Calculated properties

MoPt2 (Immm), neutral Pt vacancy, Pt-rich; r²SCAN; defect formation energy without geometry optimisation 2.59 eV; net moment change 0.0 μ_B
YInN2 (P3m1); r²SCAN; magnetization M 0.01 μ_B/atom
URb2Se2S2 (Immm); r2SCAN+rVV10; energy above the convex hull 99 meV per atom; cohesive energy (E_coh) 4.11 eV atom⁻¹; density 4.78 g/cm3; spin-orbit-corrected formation energy per atom -1.384 eV atom⁻¹
Pb2Gd2O7 (Fd-3m); r²SCAN; energy separation to the next valence band of the same spin 0.00 eV